Calculated properties

K2Cr2GeSe6 [C2/m] by r2SCAN+rVV10 => energy above hull 39 meV/atom, cohesive energy 3.60 eV/atom, density 4.42 g/cm³
C14H16N2O2 [C2/c] by r2SCAN+rVV10 => energy above hull 183 meV/atom, cohesive energy 4.88 eV/atom, density 1.38 g/cm³
Ca2ScSbO6 [P21/c] by r2SCAN => energy above hull 0.0 meV/atom, cohesive energy 5.74 eV/atom, density 4.68 g/cm³, formation energy with spin-orbit coupling -2.962 eV/atom
MnSb2O6 [P42/mnm] by r2SCAN+U => energy above hull 9 meV/atom, density 6.21 g/cm³, formation energy with spin-orbit coupling -1.773 eV/atom
RbK2Mg2Cl7 [I4/mmm] by r2SCAN+rVV10 => energy above hull 7 meV/atom, cohesive energy 3.58 eV/atom, density 2.47 g/cm³
Si3CCl8 [P-1] by r2SCAN+rVV10 => energy above hull 59 meV/atom, cohesive energy 3.97 eV/atom, density 2.18 g/cm³
K2PbUSe4 [P2/m] by r2SCAN+rVV10 => energy above hull 0.0 meV/atom, cohesive energy 4.10 eV/atom, density 5.72 g/cm³, formation energy with spin-orbit coupling -1.350 eV/atom
Ra2LuPuO6 [Fm-3m] by r2SCAN+U => energy above hull 0.0 meV/atom, density 9.74 g/cm³